crystal  space group  theory  result
SrNi2Si2 (strontium nickel silicide)  I4/mmm  PBEsol+DMFT  electronic heat capacity coefficient γ 7.595 mJ/(mol K²)
La3Ir3Sb4 (lanthanum iridium antimonide)  I-43d  r2SCAN  energy above hull 113 meV/atom; cohesive energy 5.23 eV/atom; states at Fermi level 0.70 per eV per atom; unenhanced Sommerfeld coefficient 16.4 mJ/(mol K²); density 9.90 g/cm³; formation energy with spin-orbit coupling -0.882 eV/atom